With r2SCAN with spin-orbit coupling, we obtain for tetragonal ordered Cd0.2Zn0.8Te [I-4m2] a share of Rashba's pattern in the conduction edge's spins in r2SCAN of 0.00 % and a valley splitting of the valence edge in r2SCAN of 0.000 meV.